1. HfNi<sub>4</sub>Si<sub>2</sub> (P4<sub>2</sub>/mnm): DFT (r2SCAN) total magnetic moment per formula unit 0.00 μB
2. Ti3Co2PdGe3 (Amm2): DFT (PBE) (remark: another spin order may be lower) total magnetic moment per formula unit 1.12 μB
3. MnPtCuNi<sub>5</sub> (Pmmm): DFT (PBEsol) (remark: another spin order may be lower) total magnetic moment per formula unit 5.68 μB
4. Ni3UO6 (P-1): r²SCAN+rVV10 total magnetic moment per formula unit 0.00 μB
5. CrZrTaC<sub>3</sub> (Imm2): rVV10 (remark: another spin order may be lower) total magnetic moment per formula unit 2.16 μB
6. Cd<sub>2</sub>AsSe<sub>4</sub>F (P-3m1): r²SCAN+rVV10 total magnetic moment per formula unit 0.00 μB
7. Rb2Au (P42/mnm): DFT (r2SCAN) total magnetic moment per formula unit 0.7 μB
8. Rb<sub>2</sub>SnO<sub>2</sub>S (Cmcm): r²SCAN+rVV10 total magnetic moment per formula unit 0.00 μB